Q: What does DFT-PBE give for Al3N8Nb3 (space group Pm)?
A: The unit cell volume (14 atoms) is 191.8 Å³.

Task: estimate the DFT-r2SCAN result for ordered Nb2Co3Si0.5Ge0.5 (space group P-6m2).
Answer: cell volume V (24 atoms) 305.7 Å³

Q: What does DFT-r2SCAN give for CSe4Y5 (space group I4/m)?
A: The volume of the unit cell (20 atoms) is 452.1 Å³ and the volume per atom is 22.61 Å³.

Task: estimate the DFT-PBE result for B2 ClCs.
Answer: volume of the unit cell 73.94 Å³ and number of atoms in the cell 2

Q: What does rigid-ion Morse (force field) give for ZrGe2O6 (space group P-31m)?
A: The unit cell volume is 94.02 Å³ and the number of formula units Z is 1.

Q: What does DFT-r2SCAN give for Ge2LuRu (space group Pbam)?
A: The unit cell volume is 822.7 Å³ and the number of atoms in the cell is 48.

Task: estimate the PET-OMat-S (machine-learned potential) result for Bi2FeLuO6 (space group R3).
Answer: unit cell volume (hexagonal axes) 422.4 Å³, number of formula units Z 3 and volume per atom 14.08 Å³

Q: What does MACE-MPA-0 (machine-learned potential) give for In3NbTe2 (space group I4/mmm) (remark: doubtful: it relaxed to a cell whose proportions differ from the given one's by over 8%)?
A: The volume of the unit cell (12 atoms) is 365.8 Å³.

Q: What does DFT-r2SCAN give for ordered RuGe0.25Si0.75 (space group R3)?
A: The volume of the conventional unit cell (hexagonal axes, 24 atoms) is 320.2 Å³.

Q: What does r²SCAN+rVV10 give for Ni2SbTe2 (space group P63/mmc)?
A: The cell volume (Z = 2) is 208.5 Å³.

Q: What does optB88-vdW give for Al2Se4Zn (space group R3m)?
A: The volume of the conventional unit cell (hexagonal axes, 21 atoms) is 502.6 Å³.

Task: estimate the EAM (force field) result for Co7Mo6 mu phase.
Answer: volume of the conventional unit cell (hexagonal axes, Z = 3) 531.0 Å³

Task: estimate the DFT-PBEsol result for Cs2N2Se (space group R-3m).
Answer: cell volume V (hexagonal axes, Z = 3) 443.0 Å³

Task: estimate the DFT-PBEsol result for NbNi3 (space group Pmmn).
Answer: conventional cell volume (8 atoms) 95.20 Å³ and volume per atom 11.90 Å³

Q: What does DFT-r2SCAN give for AgCu4Zr (space group F-43m)?
A: The cell volume (Z = 4) is 333.5 Å³.

Q: What does r²SCAN+U give for CuF5Fe (space group P-1)?
A: The unit cell volume is 90.16 Å³ and the number of atoms in the cell is 7.

Q: What does r²SCAN-L give for AsCu3 (space group Pm-3m)?
A: The unit-cell volume (4 atoms) is 94.91 Å³.

Q: What does DFT-r2SCAN give for FeSi3Ti4 (space group I4/mcm)?
A: The volume of the conventional unit cell is 463.7 Å³ and the number of formula units Z is 4.

Q: What does DFT-r2SCAN give for Al3C3Nd (space group P63/mmc)?
A: The unit-cell volume is 184.2 Å³ and the number of formula units Z is 2.

Task: estimate the DFT-r2SCAN result for NdTm3S6 (space group P21/m).
Answer: conventional cell volume (Z = 2) 457.8 Å³

Q: What does rVV10 give for chalcopyrite AlCuTe2?
A: The volume of the unit cell is 458.5 Å³ and the number of atoms in the cell is 16.

Task: estimate the r²SCAN+U result for ZnAlMoO4 (space group Cmcm).
Answer: volume of the conventional unit cell (28 atoms) 315.3 Å³

Task: estimate the GFN1-xTB (tight binding) result for Ge-IV.
Answer: volume of the unit cell 361.1 Å³ and number of atoms in the cell 16

Q: What does HISS give for B2Ru (space group Pmmn)?
A: The volume of the unit cell is 52.31 Å³ and the number of atoms in the cell is 6.